DFT results

| Compound | Symmetry | Method | Result |
|---|---|---|---|
| B2 FeCo | - | PBEsol | unit cell volume 22.21 Å³; number of formula units Z 1 |
| Ti₃BeB₅ | No. 189 | r2SCAN | unit cell volume 79.83 Å³; number of formula units Z 1; volume per atom 8.870 Å³ |
| MgFe₂CrO₆ | No. 46 | r2SCAN | unit cell volume 852.0 Å³; number of formula units Z 8; volume per atom 10.65 Å³ |
| Cr₅B₃ | No. 140 | B3LYP | unit cell volume (Z = 4) 304.6 Å³ |
| cotunnite-type barium hydride | - | PET-OMAD-S (machine-learned potential) | unit cell volume (Z = 4) 211.9 Å³ |
| KLi₂P | No. 225 | MN15 | unit cell volume 293.0 Å³; number of atoms in the cell 16 |
| GaAl₂As₃ | No. 156 | MACE-MPA-0 (machine-learned potential) | unit cell volume (6 atoms) 140.8 Å³ |
| NbMoS4 | Cm | r²SCAN+D3(BJ) | unit cell volume 221.7 Å³; number of atoms in the cell 12; volume per atom 18.47 Å³ |
| In₂Ga₃AlAs₆ | No. 156 | PBEsol | unit cell volume 294.0 Å³; number of atoms in the cell 12; volume per atom 24.50 Å³ |
| InAgSeTe | No. 166 | HSE06 | unit cell volume (hexagonal axes, Z = 6) 664.0 Å³ |
| LiLuGe | No. 189 | r2SCAN | unit cell volume (Z = 3) 171.4 Å³; volume per atom 19.04 Å³ |
| AgTaS₃ | No. 161 | r2SCAN | unit cell volume (hexagonal axes) 612.3 Å³; number of atoms in the cell 30 |
| NiMnI₂ | No. 160 | r²SCAN+rVV10 | unit cell volume (hexagonal axes, 12 atoms) 308.3 Å³; volume per atom 25.69 Å³ |
| Pb₅S₄Se | No. 139 | LDA | unit cell volume (20 atoms) 511.3 Å³ |
| Y₃MnC₃ | No. 63 | r2SCAN | unit cell volume 446.9 Å³; number of atoms in the cell 28; volume per atom 15.96 Å³ |
| rock-salt LaSe | Fm-3m | LDA | unit cell volume (Z = 4) 213.6 Å³ |